CHf2N2Nb (I4mm, tetragonal); PBEsol+DMFT; calculated electronic band gap: 0.00 eV
ErPaS6Sr2 (P21/c, monoclinic); r2SCAN+rVV10 (remark: 4f levels left out); calculated electronic band gap: 2.28 eV
CuNaPaS3 (Cmcm, orthorhombic); DFT-r2SCAN; calculated electronic band gap: 0.67 eV
CuPt-type AgPd; DFT-r2SCAN; calculated electronic band gap: 0.00 eV